Simulation summary

AMSET (on r2SCAN's bands) predicts that TlAl2As3 (Cmc21) (wavelength: 630, thickness: 600, diameter: 10, bias: 0.5, gap: HSE06, bands: semilocal) has an electron mobility in the photodiode of 212.6 cm²/(V s) and a μ<sub>h</sub> (photodiode) of 90.9 cm²/(V s).